At the r2SCAN-L level, trigonal TiCuB (P-3m1) shows a volume of the unit cell of 69.85 Å³ and a number of atoms in the cell of 6.

According to r2SCAN+rVV10, C9H12Cu2N8O3 (P-1) has a volume of the conventional unit cell of 663.7 Å³ and a number of formula units Z of 2.